DFT results

| Crystal | Functional | Remark | Result |
|---|---|---|---|
| film of Mg(0001) on RuO2(110) | r²SCAN+rVV10 | this method failed its lab check | work of interfacial separation per unit area 3.28 J m-2; work of adhesion (limited to the metal's work of cohesion) 1.33 J m-2; equilibrium contact angle 0 degrees |
| VN(100) (Fm-3m)/Sr2Ta2O7(010) (Cmcm) stack | r²SCAN+rVV10 | this method failed a lab check: work of separation | interface separation energy 1.06 J m-2 |
| MgTe2(100) (Pa-3)/K2PdCl4(001) (P4/mmm) stack | r²SCAN+rVV10 | - | interface separation energy 0.201 J m-2; shortest distance across the interface 3.51 Å; dipole-induced potential shift at the interface 1.10 eV |
| Fm-3m NaBr(110) on P42/mmc PtS(100), fit 3 | r²SCAN+rVV10 | - | interface separation energy 0.700 J m-2; shortest distance across the interface 2.52 Å; dipole-induced potential shift at the interface -0.718 eV |
| AlAs(110) (F-43m)/K3P(10-10) (P63/mmc) stack | r²SCAN+rVV10 | - | interface separation energy 0.48 J m-2; shortest distance across the interface 2.46 Å; dipole-induced potential shift at the interface 2.46 eV |
| TaO2(100) (P42/mnm)/SrCl2(111) (Fm-3m) stack | r²SCAN+rVV10 | this method failed a lab check: work of separation | interface separation energy 0.710 J m-2 |
| Fm-3m Al(100) on Fm-3m MgS(100) | r²SCAN+rVV10 | this method failed a lab check: work of separation | interface separation energy 0.412 J m-2 |
| P63/m LaBr3(10-10) on Pnnm RuP2(010) | r²SCAN+rVV10 | - | interface separation energy 0.28 J m-2; shortest distance across the interface 2.79 Å; dipole-induced potential shift at the interface 0.08 eV |
| BiOCl(001) (P4/nmm)/La2TiO5(100) (Pnma) stack | r²SCAN+rVV10 | - | interface separation energy 0.815 J m-2; shortest distance across the interface 2.42 Å; dipole-induced potential shift at the interface 1.57 eV |
| P63mc ZnS(0001)A [4H polytype] on R-3m GeSb2Te4(0001) | r²SCAN+rVV10 | - | interface separation energy 0.20 J m-2; shortest distance across the interface 2.52 Å; dipole-induced potential shift at the interface 0.36 eV |
| Cr2AlC(0001) (P63/mmc)/YScO3(110) (Pnma) stack | r²SCAN+rVV10 | this method failed a lab check: work of separation | interface separation energy 1.84 J m-2 |
| Fm-3m Pb(100) on Fm-3m Co(100) | r²SCAN+rVV10 | - | interface separation energy 2.12 J m-2; shortest distance across the interface 2.81 Å; contact potential difference Φ(Pb) − Φ(Co) -0.54 eV |
| LaScO3(100) (Pnma)/LaRhO3(001) (Pnma) stack | r²SCAN+rVV10 | - | interface separation energy 3.08 J m-2; shortest distance across the interface 2.03 Å; dipole-induced potential shift at the interface -0.101 eV |
| TaB2(10-11) (P6/mmm)/CdSe(0001)A (P63mc) stack | r²SCAN+rVV10 | this method failed a lab check: work of separation | interface separation energy 0.77 J m-2 |
| LaOF(101) (P4/nmm)/InSe(0001) (P-6m2) stack | r²SCAN+rVV10 | - | interface separation energy 0.379 J m-2; shortest distance across the interface 3.38 Å; dipole-induced potential shift at the interface 0.155 eV |
| Pbca PdS2(001) on P4mm BaTiO3(100) | r²SCAN+rVV10 | - | interface separation energy 0.75 J m-2; shortest distance across the interface 2.67 Å; dipole-induced potential shift at the interface -0.64 eV |